First-principles data

- AsO<sub>4</sub>Ta in #2: r²SCAN+SOC spin splitting of the valence band 0.00 meV, linear spin-splitting coefficient for holes 0.00 eV Å, conduction band spin-splitting energy 0.00 meV, linear spin-splitting coefficient of the conduction band 0.00 eV Å